At the r²SCAN+rVV10 level, a 2D form of PtSnZrS$_6$ in Cm, no. 8 (1 layer) shows an energy of cleavage of 0.30 J/m^2.

According to r²SCAN+U, VSc$_2$Li$_3$O$_6$ in P$\bar{1}$, no. 2 has a principal EFG component V$_{zz}$ at the Sc site of 1.82 ×10²¹ V/m², an asymmetry parameter of the electric field gradient at Sc of 0.34, a magnitude of e²qQ/h at the Sc site of 9.67 MHz, a highest nuclear quadrupole resonance frequency of scandium of 2.05 MHz, a principal EFG component V$_{zz}$ at the V site of -6.75 ×10²¹ V/m² and an asymmetry parameter of the electric field gradient at V of 0.26.

According to r²SCAN+D4, KEuGeS4 in P21 has an E$_{form}$ of -1.31 eV atom⁻¹.

According to r2SCAN, trirutile zinc tantalate has a bulk modulus of 207 GPa.

According to PBEsol, PbIn$_2$BaCl$_6$ in R3, no. 146 has an elastic constant C$_{13}$ of 13.38 GPa, an elastic constant C$_{33}$ of 11.12 GPa, an elastic constant C$_{44}$ of 5.32 GPa, a Poisson's ratio (Hill) of 0.390, a longitudinal sound velocity v$_l$ (polycrystalline) of 2.222 km/s and a shear sound speed (polycrystalline) of 0.943 km/s.

According to r²SCAN+U, iseite (Mo$_3$Mn$_2$O$_8$) has an average Bader volume of Mn of 10.8 Å³, an average Bader volume of Mo of 10.0 Å³ and an average Bader volume of O of 12.3 Å³.

Experiment gives InSe (phase not stated) a static permittivity of 10.6. According to r²SCAN and r²SCAN+rVV10, InSe in Pnnm has a static dielectric constant κ of 18.4.

According to r2SCAN, RhNi$_4$W in C2/m, no. 12 has a NN W–Ni separation of 2.53 Å and a NN Ni–Rh separation of 2.54 Å.

According to HISS+SOC, AlAsS4 in I-4 has a cell volume per atom of 24.1 A^3/atom.

According to PET-OMat-S (machine-learned potential), Ni-site Bi in L12 Ni$_3$Pt (1 in 24) has a substitution energy E$_{sub}$ of 1.32 eV.

When Fe3Si (Fm-3m) is measured, the ordered moment is 2.2 μB (D0_3 (AlFe3 type), for Fe, 0 K, C site). At the AM05 level, D03 triiron silicide shows a site-resolved spin magnetic moment of Fe of 2.47 Bohr magnetons.

At the r²SCAN with spin–orbit coupling level, holes in Al11O15N in P1 shows a highest power factor normalised by the relaxation time at 300 K of 12 ×10¹⁰ W/(m K² s), a highest power factor normalised by the relaxation time at 600 K of 15 ×10¹⁰ W/(m K² s) and a highest power factor normalised by the relaxation time at 900 K of 17 ×10¹⁰ W/(m K² s).

According to LDA (VWN), NiAs-type MgTe in P63/mmc (+1.5% biaxial strain in the (0001) plane) has an orientationally averaged effective hole mass (harmonic average) of 0.257 m_e.

At the r2SCAN level, Nb$_2$AcRbO$_7$ in P4/mmm, no. 123 shows a principal EFG component V$_{zz}$ at the Nb site of -1.63 ×10²¹ V/m², an asymmetry parameter of the electric field gradient at Nb of 0.00, a magnitude of e²qQ/h at the Nb site of 12.6 MHz and a highest nuclear quadrupole resonance frequency of niobium of 2.10 MHz.

According to r2SCAN, monoclinic indium orthotantalate has a separation between the self-trapped electron level and the bottom of the conduction band of 0.68 eV, an energy gain on self-trapping of an excess electron of 0.04 eV and a self-trapping energy E$_{ST}$ of an electron polaron on a metal or metalloid atom of 0.04 eV.

At the r2SCAN level, BiSc$_2$Se in R3m, no. 160 shows a C$_{11}$ of 116 GPa, a C$_{12}$ of 39.7 GPa, a C$_{13}$ of 48.5 GPa, a C$_{33}$ of 142 GPa, a C$_{44}$ of 48.9 GPa and a C$_{14}$ of -4.6 GPa.

According to HSEsol, silver bismuth tungstate in P$\bar{1}$, no. 2 (remark: without LO-TO splitting) has a highest optical phonon frequency at Γ of 922 1/cm.

At the r²SCAN+rVV10 level, Y$_5$Se$_6$ in C2/m, no. 12 (remark: metallic, and in good metals electrons carry most of the heat) shows a Pugh's ratio B/G of 1.60, a speed of longitudinal sound waves of 4.78 km/s, a transverse sound velocity of 2.79 km/s, a Debye velocity of 3.10 km/s, a Debye characteristic temperature of 314 K and a minimum lattice contribution to the thermal conductivity of 0.67 W/m·K.

At the PBEsol level, NbTi$_2$ZrGe$_2$ in P4mm, no. 99 shows a calculated electronic band gap of 0.00 eV.

At the r²SCAN+SOC level, Cu$_4$ZrMg$_2$Ge in P4/mmm, no. 123 shows an E$_{form}$ of -0.03 eV atom⁻¹.

According to r2SCAN, CaZrO3 in R3c has a magnitude of e²qQ/h at the Zr site of 13.0 MHz, a highest nuclear quadrupole resonance frequency of zirconium of 3.91 MHz, a principal EFG component V$_{zz}$ at the O site of -0.77 ×10²¹ V/m², an asymmetry parameter of the electric field gradient at O of 0.57, a magnitude of e²qQ/h at the O site of 0.476 MHz and a highest nuclear quadrupole resonance frequency of oxygen of 0.135 MHz.

At the r2SCAN level, Ga$_4$Zn$_4$Mg in I4/mmm, no. 139 shows a cell volume per atom of 16.3 A^3/atom.

At the r²SCAN with HSE06 band edges level, the Sc vacancy in ScCoSm$_2$O$_6$ in P2$_1$/c, no. 14 (in the growth that favours it most) shows a formation energy ΔE$_f$ with the Fermi level at the center of the bandgap of 0.90 eV.

According to PET-MAD-S 1.6+D3(BJ) (machine-learned potential), Zn$_6$Te$_5$S in Cm, no. 8 has a minimum optical phonon frequency ω$_{min}$ at the Γ point (imaginary modes negative) of 41.67 1/cm.